DFT results

1. film of YGe(001) on KCl(100): r²SCAN+rVV10 with HSE06 band edges (remark: this method failed a lab check: a barrier's change between two metals on one substrate) φBn 1.07 eV, φBp 5.53 eV
2. Mn(PO4)F (space group P2_1/c): r²SCAN+U shifted to the HSE06 gap computed offset of the absorption onset above the band gap 0.17 eV, photon energy at which the direct absorption coefficient reaches 10 μm⁻¹ 3.14 eV, α at 589 nm (direct transitions only) 0.00 per μm, maximum theoretical PV efficiency for a 0.5-micrometer-thick absorber (direct absorption only) 11.0 %